1. Mg4IrZn2 in R-3m: r²SCAN energy above hull 85 meV/atom, cohesive energy 2.63 eV/atom, states at Fermi level 0.24 per eV per atom, unenhanced Sommerfeld coefficient 3.92 mJ/(mol K²), density 5.59 g/cm³, formation energy with spin-orbit coupling -0.209 eV/atom
2. Au$_4$Ga$_3$GeLa$_2$ in P-4m2: r²SCAN energy above hull 23 meV/atom, cohesive energy 4.12 eV/atom, states at Fermi level 0.46 per eV per atom, unenhanced Sommerfeld coefficient 10.9 mJ/(mol K²), density 10.7 g/cm³, formation energy with spin-orbit coupling -0.747 eV/atom
3. CrMoW in P3m1: r²SCAN energy above hull 143 meV/atom, cohesive energy 5.56 eV/atom, states at Fermi level 0.45 per eV per atom, unenhanced Sommerfeld coefficient 3.18 mJ/(mol K²), density 12.76 g/cm³
4. F$_5$Mn$_3$O in P-1: r2SCAN+U energy above hull 39 meV/atom, states at Fermi level 0.15 per eV per atom, unenhanced Sommerfeld coefficient 3.24 mJ/(mol K²), density 4.12 g/cm³
5. Al$_3$NiSn$_2$Y$_3$ in P-62m: r²SCAN energy above hull 52 meV/atom, cohesive energy 4.50 eV/atom, states at Fermi level 0.53 per eV per atom, unenhanced Sommerfeld coefficient 11.25 mJ/(mol K²), density 5.53 g/cm³, formation energy with spin-orbit coupling -0.686 eV/atom
6. AgGaLa in P-6m2: r²SCAN energy above hull 24 meV/atom, cohesive energy 3.75 eV/atom, states at Fermi level 0.43 per eV per atom, unenhanced Sommerfeld coefficient 3.06 mJ/(mol K²), density 7.30 g/cm³
7. Ir$_2$Ni$_2$Rh$_5$ in P-1: r²SCAN energy above hull 35 meV/atom, cohesive energy 5.62 eV/atom, states at Fermi level 1.20 per eV per atom, unenhanced Sommerfeld coefficient 25.38 mJ/(mol K²), density 14.18 g/cm³, formation energy with spin-orbit coupling 0.008 eV/atom
8. AsN$_2$S$_3$Sc$_6$ in C2/m: r²SCAN energy above hull 106 meV/atom, cohesive energy 5.74 eV/atom, states at Fermi level 0.27 per eV per atom, unenhanced Sommerfeld coefficient 7.8 mJ/(mol K²), density 4.05 g/cm³
9. Ag$_4$Ca$_3$Sn$_7$ in C2/m: r²SCAN energy above hull 59 meV/atom, cohesive energy 3.20 eV/atom, states at Fermi level 0.32 per eV per atom, unenhanced Sommerfeld coefficient 10.6 mJ/(mol K²), density 6.58 g/cm³, formation energy with spin-orbit coupling -0.304 eV/atom
10. Co$_4$Sn$_5$ in P2$_1$/m: r²SCAN energy above hull 235 meV/atom, cohesive energy 3.68 eV/atom, states at Fermi level 0.31 per eV per atom, unenhanced Sommerfeld coefficient 6.66 mJ/(mol K²), density 8.58 g/cm³, formation energy with spin-orbit coupling 0.237 eV/atom
11. La$_2$Pt$_6$SbSi in Pmmn: r²SCAN energy above hull 57 meV/atom, cohesive energy 5.95 eV/atom, states at Fermi level 0.36 per eV per atom, unenhanced Sommerfeld coefficient 8.4 mJ/(mol K²), density 12.7 g/cm³, formation energy with spin-orbit coupling -1.001 eV/atom
12. Co$_2$Ir$_5$Ni$_2$ in C2/m: r²SCAN energy above hull 67 meV/atom, cohesive energy 5.99 eV/atom, states at Fermi level 1.02 per eV per atom, unenhanced Sommerfeld coefficient 21.60 mJ/(mol K²), density 17.1 g/cm³, formation energy with spin-orbit coupling 0.045 eV/atom
13. ScAl in Pbcm: r²SCAN energy above hull 19 meV/atom, cohesive energy 4.27 eV/atom, states at Fermi level 0.79 per eV per atom, unenhanced Sommerfeld coefficient 3.74 mJ/(mol K²), density 3.00 g/cm³
14. B$_2$Fe$_5$Nb$_2$V in P4/mbm: r²SCAN energy above hull 170 meV/atom, cohesive energy 5.55 eV/atom, states at Fermi level 0.39 per eV per atom, unenhanced Sommerfeld coefficient 9.1 mJ/(mol K²), density 8.10 g/cm³
15. Zr4Co3In16 in P4/mmm: r²SCAN energy above hull 124 meV/atom, cohesive energy 3.40 eV/atom, states at Fermi level 0.44 per eV per atom, unenhanced Sommerfeld coefficient 23.7 mJ/(mol K²), density 8.19 g/cm³
16. GePd$_5$Sc$_2$ in Pbam: r²SCAN energy above hull 57 meV/atom, cohesive energy 4.87 eV/atom, states at Fermi level 0.58 per eV per atom, unenhanced Sommerfeld coefficient 10.88 mJ/(mol K²), density 9.08 g/cm³